| Crystal | Symmetry | System | Theory | Remark | Result | lab value |
|---|---|---|---|---|---|---|
| niobium monoxide | Pm-3m | (110) face, terminated by half a layer of Nb2O2, with NbO beneath | r²SCAN | - | Δz of surface Nb (positive away from the slab center) -0.29 angstrom; Δz of surface O (positive away from the slab center) 0.08 angstrom | - |
| BiMnBaF | P4/nmm | at a temperature of 300 K | r2SCAN+rVV10 | - | median heat-carrier MFP 34 nm; v_median of heat-carrying phonons 1.6 km/s; median relaxation time of heat-carrying phonons 20 ps | - |
| CaKRbH4 | I4mm | - | GGA-PBEsol | without LO-TO splitting | highest-frequency Γ mode without LO–TO splitting 1222 cm^-1 | - |
| AlCoMg14O16 | P4/mmm | - | r2SCAN+U | - | m_n* parallel to the (001) plane 0.37 m0; electron effective mass along c 0.36 m0 | - |
| V2WC | Cmcm | - | GGA-PBEsol | - | volume per atom 11 Å³/atom | - |
| TaKS5 | P21/c | N-for-S substitution, Wyck. 4e, frac. coords 0.11 0.73 0.74, defect's lowest-energy growth limit | r2SCAN with HSE06 band edges | - | formation energy in the +1 charge state with the Fermi level at the valence band maximum 2.30 eV; formation energy in the 0 charge state with the Fermi level at the valence band maximum 2.62 eV; formation energy in the -1 charge state with the Fermi level at the valence band maximum 3.72 eV | - |
| NpS2 | Fm-3m | - | HSE | - | computed band-gap energy 1.9 eV | - |
| CuZrP | P-6m2 | - | r²SCAN | - | zirconium 4d occupation number per atom 3.3; centre of gravity of the occupied Zr 4d states with respect to the Fermi energy -3.03 eV; copper 3d occupation number per atom 9.5; centre of gravity of the occupied Cu 3d states with respect to the Fermi energy -4.76 eV; phosphorus 3p occupation number per atom 3.9; centre of gravity of the occupied P 3p states with respect to the Fermi energy -5.19 eV | - |
| Ti2AuZn6 | Cmmm | - | r²SCAN | - | N(E_F) 0.47 per eV per atom | - |
| SrLiKCl4 | P21/m | - | r2SCAN+rVV10 | - | conduction-band density-of-states effective mass 0.46 m0; N_c at 300 K 7.9e+18 cm⁻³; spacing of the two lowest CBs 0.77 eV; m_h 1.5 m0; m_h* (DOS) 3.9 m0; effective density of states at the valence band edge at 300 K 1.9e+20 cm⁻³ | - |
| RhK2RbCl6 | Pmmn | - | r2SCAN+rVV10 | - | average net Bader charge per Rb atom 0.87 e; average net Bader charge per K atom 0.88 e; average net Bader charge per Rh atom 1.04 e; average net Bader charge per Cl atom -0.61 e | - |
| InCuNi2 | Pmmn | - | GGA-PBEsol | - | volume per atom 13 Å³/atom | - |
| Hg2SeTe | R3m | (11-20) biaxial strain, ε = +4.5% | HISS | - | computed band-gap energy 0.0 eV | - |
| AlB2N3 | I-4m2 | - | optPBE-vdW | - | volume per atom 7 Å³/atom | - |
| MoYSr2O6 | C2/m | - | r2SCAN+U | - | effective mass of electrons at an angle of 5° to the normal of the (100) plane 0.77 m0; effective electron mass at 5° to the c direction 1.5 m0; electron effective mass along b 1.5 m0 | - |
| guanajuatite (bismuth selenide) | - | Pb-for-Bi substitution, Wyckoff position 4c at (0.01, 0.25, 0.17), growth conditions giving the defect its lowest formation energy | r2SCAN+rVV10 with HSE06 band edges | - | formation energy in the +1 charge state with the Fermi level at the valence band maximum 0.28 eV; formation energy in the 0 charge state with the Fermi level at the valence band maximum 1.04 eV; formation energy in the -1 charge state with the Fermi level at the valence band maximum 1.10 eV | - |
| chalcopyrite copper gallium diselenide | - | - | HSE06, on the structure from r2SCAN+rVV10, of the electrons alone, at long wavelengths | - | birefringence Δn calculated with HSE06 0.007; HSE06 refractive index 2.782 | size of the birefringence = 0.007 (ne > no), refractive index = 2.74 (single crystal, at 2480 nm) |
| P-4m2 InGaAs2(001) [zincblende (100)] on I-42d CdSnAs2(100), fit 4 | - | - | r2SCAN+rVV10 with HSE06 band edges | not checked against measurements | valence band offset of InGaAs2 with respect to CdSnAs2 -0.02 eV; conduction band offset of InGaAs2 with respect to CdSnAs2 0.35 eV | - |
| C11H11ClN2O6S | P-1 | - | r2SCAN+rVV10 | - | carbon 2p occupation number per atom 2.8; VBM-referenced center of mass of the occupied C 2p partial DOS -4.51 eV; hydrogen 1s occupation number per atom 0.6; VBM-referenced center of mass of the occupied H 1s partial DOS -5.87 eV; oxygen 2p occupation number per atom 4.7; VBM-referenced center of mass of the occupied O 2p partial DOS -3.30 eV | - |
| ZrLa2S5 | Pnma | - | HSE06+D3 | - | heat of formation -2.4 eV atom⁻¹ | - |
| Sn2Ag6Nb3Ti2Mg4Li3 | P4/mmm | (001) face, differently terminated | r²SCAN | - | E_surf 0.9 J/m² | - |
| Fm-3m Na2Se(111) deposited on P63/mmc MoTe2(0001), fit 2 | - | - | r2SCAN+rVV10 with HSE06 band edges | - | valence band offset of Na2Se with respect to MoTe2 0.00557 eV; conduction band offset of Na2Se with respect to MoTe2 1.74 eV | - |
| Rh2Mg3Ca2 | C2/m | - | r²SCAN | - | heat of formation -0.4 eV atom⁻¹ | - |
| Mn8TiZr3 | P3m1 | - | r²SCAN | - | computed band-gap energy 0.0 eV | - |